{"formula": "MnNbP", "sg": "Pnma", "xc": "MACE-MPA-0 (machine-learned potential)", "unit cell volume [Å³]": 158.3, "number of atoms in the cell": 12, "volume per atom [Å³]": 13.19}
{"formula": "ZrCoPd2", "sg": "Pm", "xc": "r²SCAN", "unit cell volume [Å³]": 1171, "number of formula units Z": 19}
{"formula": "C17H12O3S", "sg": "P2_1", "xc": "r²SCAN+rVV10", "unit cell volume [Å³]": 643.5, "number of formula units Z": 2}
{"formula": "SmSbTe", "sg": "P4/nmm", "xc": "PET-OMat-S (machine-learned potential)", "unit cell volume (6 atoms) [Å³]": 176.5}